When BaSrHfNbO6 (space group F-43m) is calculated with DFT-HSE06, the largest magnitude of the magnetisation integrated over one Nb-centred atomic sphere is 0.41 μ_B. When Rb2Ce3S6 (space group C2/m) is calculated with DFT-HSE06, the largest magnitude of the magnetisation integrated over one Ce-centred atomic sphere is 0.98 μ_B. When ZnFeSi4O10 (space group P4/ncc) is calculated with DFT-HSE06, the largest magnitude of the magnetisation integrated over one Fe-centred atomic sphere is 3.49 μ_B. We ran DFT-HSE06 on Bi$_{25}$FeO$_{39}$ (space group P1) and found that its largest magnitude of the magnetisation integrated over one Fe-centred atomic sphere is 3.79 μ_B and its largest magnitude of the magnetisation integrated over one O-centred atomic sphere is 0.17 μ_B.